DFT results

| Crystal | Space group | Method | Remark | Net magnetic moment [μB per formula unit] |
|---|---|---|---|---|
| AgBiBr2S | Cmcm | r²SCAN+rVV10 | - | 0.00 |
| Cu2MnSe2SiTe2 | Fmm2 | PBEsol | another spin order may be lower | 4.97 |
| Cd8GeSi8Sb15 | C2 | HSEsol | - | 0.00 |
| CaCuO3 | Pm-3m | PBEsol | - | 0.00 |
| Cu2FeNi4Pt | P4mm | r2SCAN | another spin order may be lower | 5.79 |
| Mn3O14SnSr6 | Amm2 | r2SCAN | another spin order may be lower | 9.1 |
| F6FeLiRa | P312 | HISS | other calculations of this phase find no net moment | 5.00 |
| MoNbNi6 | Pmm2 | r2SCAN | - | 0.00 |
| MgO8Ru2Tl | C2/m | r2SCAN | - | 3.0 |
| Mg7Pd2Ga2 | C2/m | r2SCAN | - | 0.00 |
| Cr2GeNiO6 | R3 | r2SCAN | - | 0.00 |
| Al2BeC2 | Pnma | r2SCAN | - | 0.00 |
| MnNiO3 | Pnna | r²SCAN+U | - | 0.00 |
| lanthanum aluminum germanide (LaAlGe) | P4_2mc | r2SCAN | - | 0.00 |
| VZr2S3Se3 | P3m1 | PBEsol | another spin order may be lower | 1.02 |
| AgBr6Pd2 | C2/c | r²SCAN+rVV10 | - | 0.00 |
| NbRe | Cmmm | r2SCAN | - | 0.00 |
| Er2SbSe | R-3m | HISS | another spin order may be lower | 6.11 |
| CrHf2N6Nb3 | P3m1 | LDA | another spin order may be lower | 1.72 |
| CaFe2Ge3 | Cmcm | r2SCAN | - | 0.00 |
| In3MgZr | P4/mmm | r2SCAN | - | 0.00 |
| O6RuSr2Zr | C2/m | LDA | - | 0.00 |
| matlockite-type BaIF | P4/nmm | rev-vdW-DF2 | - | 0.00 |
| chromium nitride (CrN) | Cmcm | r2SCAN | - | 0.00 |
| Ni2RhTa | Amm2 | r²SCAN+rVV10 | - | 0.00 |
| BiInPd3Se2 | R-3m | PBE | - | 0.00 |
| LuMoO4 | C2/c | r²SCAN+rVV10 | - | 0.00 |
| BCEu3Ni7 | P6_3/mmc | PBE+U | another spin order may be lower | 21.10 |
| Ca3GeO | Pnma | HSE06 | - | 0.00 |
| Ba5Bi2O2 | P4/mmm | r2SCAN | - | 0.00 |
| MoSi6W2 | C2/m | PBE | - | 0.00 |
| IrNb2O8Ru | Imm2 | AM05 | another spin order may be lower | 0.86 |